r2SCAN predicts that MoOs3 (P63/mmc) has an energy above hull of 0.0 meV/atom, a cohesive energy of 7.55 eV/atom, a states at Fermi level of 0.77 per eV per atom, an unenhanced Sommerfeld coefficient of 7.24 mJ/(mol K²), a density of 19.26 g/cm³ and a formation energy with spin-orbit coupling of -0.061 eV/atom.
r2SCAN gives MnSc2Se4 (Fd-3m) a vibrational entropy (50 K) of 26.6 J/(mol K), a vibrational entropy (100 K) of 84.7 J/(mol K), a vibrational entropy (200 K) of 179.9 J/(mol K), a vibrational entropy (298 K) of 244.3 J/(mol K), a vibrational entropy (600 K) of 362.6 J/(mol K) and a vibrational entropy (1000 K) of 450.8 J/(mol K).
PBEsol+DMFT predicts that LaFe2Ge (R-3m) has an electronic heat capacity coefficient γ of 112.80 mJ/(mol K²).
PBEsol gives CoPtSi4 (P4/mmm) a mean linear thermal expansion coefficient at 300 K of 8.332 10⁻⁶/K, a mean Grüneisen parameter at 300 K of 1.721, a heat capacity at constant pressure at 300 K of 131.28 J/(mol K) and an entropy at 298.15 K of 138.06 J/(mol K).
PBEsol+DMFT gives Co4InS8 (F-43m) an electronic heat capacity coefficient γ of 43.72 mJ/(mol K²).
r2SCAN predicts that Mn2Co5Ga3 (R-3m) has an energy above hull of 0.0 meV/atom, a cohesive energy of 4.08 eV/atom, a states at Fermi level of 0.45 per eV per atom, an unenhanced Sommerfeld coefficient of 10.6 mJ/(mol K²) and a density of 8.78 g/cm³.
r2SCAN predicts that Na5Pr4Ge4O16F (I-4) has a vibrational entropy (50 K) of 54 J/(mol K), a vibrational entropy (100 K) of 198 J/(mol K), a vibrational entropy (200 K) of 480 J/(mol K), a vibrational entropy (298 K) of 702 J/(mol K), a vibrational entropy (600 K) of 1161 J/(mol K) and a vibrational entropy (1000 K) of 1527 J/(mol K).
r2SCAN gives iron-chromium-boron glass (80 at.% Fe, 5 at.% Cr and 15 at.% B) (remark: a learned potential made the glass) a vibrational entropy at 300 K of 3.14 k_B per atom and a zero-point energy of 45.6 meV/atom.
When Co2Si (Pnma) is measured, the heat capacity is 70.67 J/(mol K) (298.15 K). r2SCAN predicts that α-Co2Si has an isochoric heat capacity (50 K) of 7.5 J/(mol K), an isochoric heat capacity (100 K) of 30.0 J/(mol K), an isochoric heat capacity (200 K) of 55.8 J/(mol K), an isochoric heat capacity (298 K) of 65.1 J/(mol K), an isochoric heat capacity (600 K) of 72.3 J/(mol K) and an isochoric heat capacity (1000 K) of 73.8 J/(mol K).
r2SCAN gives Ti2MnRh5 (Pbam) an energy above hull of 21 meV/atom, a cohesive energy of 5.67 eV/atom, a states at Fermi level of 0.59 per eV per atom, an unenhanced Sommerfeld coefficient of 11.12 mJ/(mol K²) and a density of 9.83 g/cm³.
r2SCAN+rVV10 gives BaAg2F5 (C2/m) an energy above hull of 40 meV/atom, a cohesive energy of 3.97 eV/atom, a states at Fermi level of 0.21 per eV per atom, an unenhanced Sommerfeld coefficient of 3.84 mJ/(mol K²) and a density of 6.29 g/cm³.
r2SCAN predicts that Sc3Zr3MnTe2 (P-62m) has an energy above hull of 19 meV/atom, a cohesive energy of 4.72 eV/atom, a states at Fermi level of 0.63 per eV per atom, an unenhanced Sommerfeld coefficient of 13.41 mJ/(mol K²), a density of 5.95 g/cm³ and a formation energy with spin-orbit coupling of -0.614 eV/atom.